Calculated properties

double perovskite Ba2YReO6 | DFT (r2SCAN) | Ba 5d contribution to N(EF) in states per eV per Ba atom 0.090 | Y 4d contribution to N(EF) in states per eV per Y atom 0.052 | Re 5d contribution to N(EF) in states per eV per Re atom 2.29 | O 2p contribution to N(EF) in states per eV per O atom 0.23